Formula; Space group; System; observed; Method; Result
ZnInGaSe4 (zinc indium gallium selenide); I-4, #82; -; -; DFT (LDA); theoretical E_gap 1.08 eV
body-centered cubic Na; -; sheared by +1.12% between the [110] and [001] axes; unstrained Na (bcc, Im-3m): band gap 0 eV (a metal, no gap); DFT (LDA); theoretical E_gap 0.00 eV
TiMoN2 (titanium molybdenum nitride); P-6m2, #187; -; -; DFT-r2SCAN; theoretical E_gap 0.00 eV
CsHfTaO5; C2/m; -; -; DFT-r2SCAN; volume 16.7 Å³ per atom